{"formula": "MgMo gate on SiO2", "xc": "r2SCAN with HSE06 band edges", "remark": "a learned potential made the glass; doubtful", "hole barrier [eV]": 5.82}
{"formula": "rhombohedral NpLiNa2I6", "sg": "R3", "xc": "r2SCAN+rVV10", "sizes of spin moments (with spin-orbit coupling, Np) [μB]": 3.72, "net spin moment (with spin-orbit coupling) [μB per formula unit]": 3.89}